First-principles data

[r²SCAN] Sr3Au4Zn2 in C2/m, no. 12: Bader partial charge averaged over Sr sites = 1.41 e, Bader partial charge averaged over Au sites = -1.10 e, Bader partial charge averaged over Zn sites = 0.09 e
[r²SCAN] RhPd9Pt2 in P4/mmm, no. 123: Bader partial charge averaged over Rh sites = 0.13 e, Bader partial charge averaged over Pd sites = 0.04 e, Bader partial charge averaged over Pt sites = -0.24 e